compound  symmetry  functional  result
Hf3Sn3N8  P-6  PET-OMAD-S (machine-learned potential)  unit cell volume (14 atoms) 233.0 Å³
Hf4FePd15  P4/mmm  r2SCAN  unit cell volume (Z = 1) 310.2 Å³
intermetallic HfGa3  Fmmm, #69  LDA  cell volume V 258.6 Å³; number of atoms in the cell 16
YRuGeH  P4/nmm, #129  r2SCAN  conventional cell volume 121.4 Å³; number of formula units Z 2; volume per atom 15.17 Å³
MgCd2Hg2Te5  R3m  PBEsol  unit-cell volume (hexagonal axes) 1026 Å³; number of formula units Z 3
thallium chromium vanadium sulfide (TlCr4VS8)  Cm, #8  r2SCAN  unit cell volume 520.2 Å³; number of formula units Z 2; volume per atom 18.58 Å³
VCr3B3C  Amm2, #38  PET-OMat-S (machine-learned potential)  unit cell volume 133.5 Å³; number of atoms in the cell 16
silver gold oxide (Ag3Au3O4)  R-3m, #166  r2SCAN  unit cell volume (hexagonal axes) 496.4 Å³; number of atoms in the cell 30